formula & space group & case & method & remark & result \\
\hline
MgSn$_2$O$_5$ & Cmcm & Mg-on-Sn antisite ($\mathrm{Mg_{Sn}}$) & DD-RSH-CAM & - & acceptor level (0/−) above E$_v$ 3.05 eV; acceptor level (0/−) below E$_c$ 2.17 eV; double acceptor level (−/2−) above E$_v$ 3.61 eV; double acceptor level (−/2−) below E$_c$ 1.62 eV \\
hexagonal lanthanum oxide & - & Cr dopant on a La site ($\mathrm{Cr_{La}}$) & r²SCAN with HSE06 band edges & - & triple donor level (3+/2+) above E$_v$ 1.41 eV; triple donor level (3+/2+) below E$_c$ 3.88 eV; double donor level (2+/+) above E$_v$ 1.66 eV; double donor level (2+/+) below E$_c$ 3.62 eV; acceptor level (0/−) above E$_v$ 3.67 eV; acceptor level (0/−) below E$_c$ 1.62 eV \\
Sr3Sn2O7 & Cmcm & O vacancy, site 4c at 0 0.68 0.25 & r²SCAN with HSE06 band edges & further charges may be stable; The perfect crystal gains by a distortion that a defect or a carrier set off in another calculation, so it is probably unstable at 0 K, and these numbers are for the undistorted form & transition level (2+/0) above E$_v$ 2.90 eV; transition level (2+/0) below E$_c$ 1.19 eV \\
4H-silicon carbide & P6$_3$mc & missing Si atom neighboring a Ge dopant on a Si site ($\mathrm{v_{Si}}$–$\mathrm{Ge_{Si}}$) & r²SCAN & Ge_Si–v_Si(+1) can rearrange into a lower defect; Ge_Si–v_Si(0) can rearrange into a lower defect; Ge_Si–v_Si can rearrange into a lower defect; at or just beyond a band edge in HSE06 & donor level (+/0) above E$_v$ -0.15 eV \\